| Crystal | Space group | Functional | Result |
|---|---|---|---|
| tetragonal intermetallic LaCu₄Ag₂ | I4/mmm | vdW-DF-C09 | cell volume V (14 atoms) 223.2 Å³ |
| hexagonal barium niobium oxide (BaNbO₃) | P6₃/mmc | SevenNet-l3i5 (machine-learned potential) | cell volume V 442.9 Å³; number of atoms in the cell 30 |
| trigonal MgGa₂As₂S₄ | P3̄m1 | r2SCAN+rVV10 | cell volume V (Z = 1) 196.4 Å³ |
| CoNi2Al3 | P-3m1 | AM05 | cell volume V (Z = 1) 69.53 Å³; volume per atom 11.59 Å³ |
| cubic Zn₃GeN | Pm3̄m | r2SCAN+SOC | cell volume V 70.56 Å³; number of formula units Z 1 |
| tetragonal potassium barium silver oxide (KBa₂AgO₄) | P4/mmm | r2SCAN+rVV10 | cell volume V 139.7 Å³; number of atoms in the cell 8; volume per atom 17.46 Å³ |
| rhombohedral calcium yttrium selenide (CaYSe₂) | R3̄m | MS0 | cell volume V (hexagonal axes, 12 atoms) 300.2 Å³ |
| tetragonal strontium copper phosphide (Sr₂Cu₆P₅) | I4/mmm | PET-OMAD-S (machine-learned potential) | cell volume V 398.7 Å³; number of formula units Z 2 |
| monoclinic copper tin lead telluride (Cu₄SnPbTe₆) | Cm | LDA | cell volume V 671.6 Å³; number of formula units Z 2; volume per atom 27.98 Å³ |
| hexagonal intermetallic HoIrIn | P6̄2m | r2SCAN | cell volume V (9 atoms) 188.1 Å³; volume per atom 20.90 Å³ |
| orthorhombic scandium chromium carbide (Sc₃CrC₃) | Cmcm | PBEsol | cell volume V 364.0 Å³; number of formula units Z 4 |
| monoclinic barium strontium gallium fluoride (BaSrGa₂F₁₀) | C2 | r2SCAN | cell volume V 461.8 Å³; number of atoms in the cell 28 |
| tetragonal intermetallic PdPb₂ | I4/mcm | r2SCAN | cell volume V (12 atoms) 283.6 Å³; volume per atom 23.63 Å³ |
| orthorhombic palladium bismuth arsenide (Pd₇BiAs₂) | Fmmm | MS-B86bl | cell volume V (Z = 4) 673.0 Å³ |
| Ru11Rh | Pmm2 | rVV10 | cell volume V 169.7 Å³; number of atoms in the cell 12 |
| defect chalcopyrite ZnGa2S4 | I-4 | PET-OMat-S (machine-learned potential) | cell volume V 303.0 Å³; number of formula units Z 2; volume per atom 21.64 Å³ |